Calculated properties

Sc8As3PS3 [R-3m] by DFT (r2SCAN) => Sc 3d partial density of states at the Fermi level per eV per Sc atom 0.72, As 4s partial density of states at the Fermi level per eV per As atom 0.002, As 4p partial density of states at the Fermi level per eV per As atom 0.089, P 3p partial density of states at the Fermi level per eV per P atom 0.031, S 3p partial density of states at the Fermi level per eV per S atom 0.058
Ag2Ga2Sn [C2/m] by DFT (r2SCAN) => Ag 4d partial density of states at the Fermi level per eV per Ag atom 0.059, Ga 4s partial density of states at the Fermi level per eV per Ga atom 0.12, Ga 4p partial density of states at the Fermi level per eV per Ga atom 0.28, Sn 5s partial density of states at the Fermi level per eV per Sn atom 0.080, Sn 5p partial density of states at the Fermi level per eV per Sn atom 0.37
Sr2MnPt3Ga4 [P-4m2] by DFT (r2SCAN) => Sr 4d partial density of states at the Fermi level per eV per Sr atom 0.48, Mn 3d partial density of states at the Fermi level per eV per Mn atom 0.57, Pt 5d partial density of states at the Fermi level per eV per Pt atom 0.28, Ga 4s partial density of states at the Fermi level per eV per Ga atom 0.058, Ga 4p partial density of states at the Fermi level per eV per Ga atom 0.53
LaIrAl4 [Cmcm] by DFT (r2SCAN) => La 5d partial density of states at the Fermi level per eV per La atom 0.47, La 4f partial density of states at the Fermi level per eV per La atom 0.085, Ir 5d partial density of states at the Fermi level per eV per Ir atom 0.26, Al 3p partial density of states at the Fermi level per eV per Al atom 0.22
K2PuPd3H12 [R-3m] by DFT (r2SCAN) => Pu 6d partial density of states at the Fermi level per eV per Pu atom 0.61, Pu 5f partial density of states at the Fermi level per eV per Pu atom 0.91, Pd 4d partial density of states at the Fermi level per eV per Pd atom 0.28, H 1s partial density of states at the Fermi level per eV per H atom 0.063
Sc2NiGe2 [C2/m] by DFT (r2SCAN) => Sc 3d partial density of states at the Fermi level per eV per Sc atom 0.73, Ni 3d partial density of states at the Fermi level per eV per Ni atom 0.44, Ge 4s partial density of states at the Fermi level per eV per Ge atom 0.011, Ge 4p partial density of states at the Fermi level per eV per Ge atom 0.18
LaY2Ni4Al2 [C2/m] by DFT (r2SCAN) => La 5d partial density of states at the Fermi level per eV per La atom 0.82, La 4f partial density of states at the Fermi level per eV per La atom 0.076, Y 4d partial density of states at the Fermi level per eV per Y atom 0.73, Ni 3d partial density of states at the Fermi level per eV per Ni atom 0.48, Al 3p partial density of states at the Fermi level per eV per Al atom 0.51
Pd3Ag [Imm2] by DFT (r2SCAN) => Pd 4d partial density of states at the Fermi level per eV per Pd atom 1.26, Ag 4d partial density of states at the Fermi level per eV per Ag atom 0.069
CaLa2Rh [R-3m] by DFT (r2SCAN) => Ca 3d partial density of states at the Fermi level per eV per Ca atom 0.64, La 5d partial density of states at the Fermi level per eV per La atom 0.98, La 4f partial density of states at the Fermi level per eV per La atom 0.083, Rh 4d partial density of states at the Fermi level per eV per Rh atom 0.12
ZrAs2Se [P4mm] by r2SCAN+rVV10 => Zr 4d partial density of states at the Fermi level per eV per Zr atom 0.20, As 4s partial density of states at the Fermi level per eV per As atom 0.036, As 4p partial density of states at the Fermi level per eV per As atom 0.16, Se 4p partial density of states at the Fermi level per eV per Se atom 0.036
Sc4Zr3TaN8 [R-3m] by DFT (r2SCAN) => Sc 3d partial density of states at the Fermi level per eV per Sc atom 0.27, Zr 4d partial density of states at the Fermi level per eV per Zr atom 0.46, Ta 5d partial density of states at the Fermi level per eV per Ta atom 0.82, N 2p partial density of states at the Fermi level per eV per N atom 0.098
La8C3N [P63mc] by DFT (r2SCAN) => La 5d partial density of states at the Fermi level per eV per La atom 0.57, La 4f partial density of states at the Fermi level per eV per La atom 0.047, C 2p partial density of states at the Fermi level per eV per C atom 0.086, N 2p partial density of states at the Fermi level per eV per N atom 0.039